Crystal & Space group & Theory & Remark & Result \\
\hline
B1 hafnium monocarbide & - & r2SCAN & - & unit cell volume 99.50 Å³; number of atoms in the cell 8; volume per atom 12.44 Å³ \\
HfTi3Si3Ge & Pm & PET-OMAD-S (machine-learned potential) & - & unit cell volume (8 atoms) 122.9 Å³ \\
MgScCu & P-62m & MACE-MPA-0 (machine-learned potential) & - & cell volume (9 atoms) 170.0 Å³; volume per atom 18.89 Å³ \\
inverse spinel dizinc stannate & Imma & r2SCAN & - & volume of the conventional unit cell (28 atoms) 324.2 Å³ \\
Zr6CN2 & P-31m & HISS & - & unit cell volume 149.2 Å³; number of atoms in the cell 9; volume per atom 16.58 Å³ \\
Hg3PbS2Se2 & Cmm2 & PBEsol & - & unit-cell volume 454.0 Å³; number of formula units Z 2 \\
WPd8 & I4/mmm & r2SCAN & - & cell volume (18 atoms) 268.7 Å³ \\
Zr3IrN & Cmcm & r2SCAN+rVV10 & - & cell volume V 336.2 Å³; number of formula units Z 4 \\
AgWS2I & P2/c & r2SCAN+rVV10 & - & unit cell volume (40 atoms) 954.4 Å³ \\
RbGe3TaO9 & P-6c2 & r2SCAN+rVV10 & - & unit cell volume 435.7 Å³; number of formula units Z 2; volume per atom 15.56 Å³ \\
Y3Ag2 & P4/mmm & r2SCAN & - & unit-cell volume 259.2 Å³; number of formula units Z 2 \\
CuTiTaO5 & C2/m & r2SCAN & - & conventional cell volume (32 atoms) 459.5 Å³ \\
Ga3B3As5N & P31m & PBEsol & - & conventional cell volume (Z = 1) 190.8 Å³ \\
TaVGeC & P63mc & r2SCAN & - & unit cell volume (Z = 2) 103.9 Å³ \\
Y3N2 & C2/m & r2SCAN+rVV10 & - & unit cell volume 182.6 Å³; number of atoms in the cell 10 \\
CsZnAs & P4/nmm & r2SCAN & - & unit cell volume 172.3 Å³; number of atoms in the cell 6 \\
HfNi6As & P4/mmm & MACE-MPA-0 (machine-learned potential) & - & unit cell volume 97.83 Å³; number of formula units Z 1 \\
Cs2Au2PaTe4 & C2/m & r2SCAN+rVV10 & - & volume of the unit cell 664.9 Å³; number of formula units Z 2 \\
TiPd3 & P63/mmc & LDA & - & conventional cell volume 112.6 Å³; number of formula units Z 2 \\
Zr2TiNi2Si3 & Cmc21 & PBEsol & - & volume of the unit cell (Z = 4) 468.8 Å³ \\
La4Pd3O8 & I4/mmm & r2SCAN & - & unit-cell volume 440.3 Å³; number of formula units Z 2 \\
Sc2TeS2 & Immm & r2SCAN & - & cell volume (Z = 2) 252.0 Å³; volume per atom 25.20 Å³ \\
YCd2InS4 & R-3m & HSE06 & - & conventional cell volume (hexagonal axes) 619.7 Å³; number of atoms in the cell 24; volume per atom 25.82 Å³ \\
InY4Ga3 & P4/mmm & PBEsol & - & unit-cell volume 182.7 Å³; number of formula units Z 1 \\
Mn2SeTe & P-4m2 & MACE-MPA-0 (machine-learned potential) & not the ground state & volume of the conventional unit cell 118.4 Å³; number of formula units Z 1 \\
La2Pd4Pt3AuAg2 & Pm & HSE06 & - & unit cell volume 224.6 Å³; number of formula units Z 1 \\
MnMgC2O6 & R-3 & PET-OMat-S (machine-learned potential) & - & conventional cell volume (hexagonal axes) 305.8 Å³; number of formula units Z 3; volume per atom 10.19 Å³ \\
InGaAsSb & R3m & MACE-MPA-0 (machine-learned potential) & - & conventional cell volume (hexagonal axes) 356.8 Å³; number of formula units Z 3 \\
GaTaAs2Br2 & Pm & PET-MAD-S 1.6+D3(BJ) (machine-learned potential) & - & unit cell volume (Z = 1) 140.4 Å³ \\
indium(III) arsenide (InAs) & - & PET-MAD-S 1.6 (machine-learned potential) & - & volume of the conventional unit cell 227.3 Å³; number of atoms in the cell 8 \\
Li2TeI3Br3 & Cm & HSE06+D3 & - & unit cell volume (Z = 2) 593.0 Å³ \\
CdZn5Se6 & P3m1 & r2SCAN & - & cell volume (Z = 1) 284.5 Å³; volume per atom 23.71 Å³ \\